First-principles data

Calculations on La6ZnGe2S14 (space group P3) with DFT (r2SCAN) yield a volume of the conventional unit cell (23 atoms) of 544.6 Å³ and a volume per atom of 23.68 Å³.

Calculations on MoRu (space group Pm-3m) with SCAN yield a volume of the conventional unit cell of 29.36 Å³ and a number of atoms in the cell of 2.

With r2SCAN0, we obtain for Cs2Ca2AsSb (space group P4mm) a volume of the conventional unit cell of 241.0 Å³ and a number of formula units Z of 1.

With DFT (PBEsol), we obtain for Dy2Pt5Si2 (space group P4/mmm) a volume of the conventional unit cell (9 atoms) of 151.4 Å³.

Calculations on LaFe2Br8 (space group Cm) with r2SCAN+U+rVV10 yield a volume of the conventional unit cell of 729.7 Å³, a number of formula units Z of 2 and a volume per atom of 33.17 Å³.

Calculations on ScMo6S8 (space group R-3) with DFT (r2SCAN) yield a volume of the conventional unit cell (hexagonal axes) of 798.3 Å³, a number of formula units Z of 3 and a volume per atom of 17.74 Å³.

Calculations on ScBr2I (space group C2/m) with r2SCAN+D3(BJ) yield a volume of the conventional unit cell (16 atoms) of 532.3 Å³.

With r2SCAN+U, we obtain for Cu2HgO2 (space group P4_12_12) a volume of the conventional unit cell (20 atoms) of 276.4 Å³.

With r2SCAN+rVV10, we obtain for Pd3CuAs8 (space group R-3) a volume of the conventional unit cell (hexagonal axes) of 644.4 Å³ and a number of atoms in the cell of 36.

With DFT (r2SCAN), we obtain for Ta3InC2 (space group P6_3/mmc) a volume of the conventional unit cell (Z = 2) of 167.5 Å³.

With SevenNet-0 (machine-learned potential), we obtain for LaLuSi2O7 (space group C2) a volume of the conventional unit cell (22 atoms) of 300.5 Å³.

With HISS, we obtain for V8Pd (space group I4/mmm) a volume of the conventional unit cell of 234.5 Å³ and a number of atoms in the cell of 18.

Calculations on NaClF2 (space group P6_3/mmc) with PET-MAD-S 1.6 (machine-learned potential) yield a volume of the conventional unit cell (Z = 2) of 135.4 Å³ and a volume per atom of 16.92 Å³.

With PBEsol+D3, we obtain for SnGeTe2S2 (space group C2) a volume of the conventional unit cell of 353.1 Å³, a number of formula units Z of 2 and a volume per atom of 29.43 Å³.

With DFT (r2SCAN), we obtain for PdAu2Zn6 (space group C2/m) a volume of the conventional unit cell (Z = 2) of 264.5 Å³.

With DFT (r2SCAN), we obtain for MnFe3N (space group P4/mmm) a volume of the conventional unit cell (Z = 1) of 55.75 Å³ and a volume per atom of 11.15 Å³.

With r2SCAN+rVV10, we obtain for Mg7Sc14Zr2Te28Se4 (space group Cmm2) a volume of the conventional unit cell of 3372 Å³, a number of atoms in the cell of 110 and a volume per atom of 30.65 Å³.

With PET-OMAD-S (machine-learned potential), we obtain for V2MoRu3Si3 (space group Amm2) a volume of the conventional unit cell (18 atoms) of 242.0 Å³.

With SevenNet-0 (machine-learned potential), we obtain for copper germanium selenide (Cu2GeSe3) (space group Cm) a volume of the conventional unit cell (Z = 2) of 266.8 Å³ and a volume per atom of 22.23 Å³.

Calculations on CsSc4Ru2Te (space group Cmcm) with DFT (PBE) yield a volume of the conventional unit cell (Z = 4) of 946.6 Å³ and a volume per atom of 29.58 Å³.

With rev-vdW-DF2, we obtain for CdSn2O3 (space group P4/nmm) a volume of the conventional unit cell (12 atoms) of 229.2 Å³.

Calculations on SrAl2Si3S10 (space group P4/mcc) with r2SCAN+rVV10 yield a volume of the conventional unit cell (64 atoms) of 1585 Å³.

With DFT (r2SCAN), we obtain for NiCu3 (space group Pnma) a volume of the conventional unit cell (16 atoms) of 178.2 Å³ and a volume per atom of 11.14 Å³.

With r2SCAN+rVV10, we obtain for C11H14Cl2O (space group P2_1) a volume of the conventional unit cell (56 atoms) of 530.9 Å³.

Calculations on (NH4)6Sb4(SO4)3F12 (space group P3) with DFT (PBE) (remark: it relaxed far from the starting structure) yield a volume of the conventional unit cell of 2070 Å³ and a number of atoms in the cell of 183.

Calculations on zirconium diphosphide (ZrP2) (space group P6/mmm) with DFT (r2SCAN) yield a volume of the conventional unit cell of 49.10 Å³ and a number of formula units Z of 1.

Calculations on CsLi4NbO5 (space group P-1) with DFT (r2SCAN) yield a volume of the conventional unit cell of 272.8 Å³ and a number of atoms in the cell of 22.

Calculations on CuAg3Bi2O6 (space group Pc) with DFT (PBEsol) yield a volume of the conventional unit cell (Z = 2) of 350.9 Å³.

With DFT (LDA), we obtain for scheelite-type LuVO4 (space group I41/a) a volume of the conventional unit cell of 261.3 Å³ and a number of formula units Z of 4.

With PET-OMat-S (machine-learned potential), we obtain for NiPt (space group P-6m2) a volume of the conventional unit cell (Z = 1) of 27.06 Å³.

Calculations on LiBe4AlN4 (space group P2/m) with DFT (r2SCAN) yield a volume of the conventional unit cell of 69.60 Å³ and a number of atoms in the cell of 10.

Calculations on Au2CuSbSe4 (space group I-42m) with hybrid DFT (HSE06) yield a volume of the conventional unit cell of 409.9 Å³ and a number of formula units Z of 2.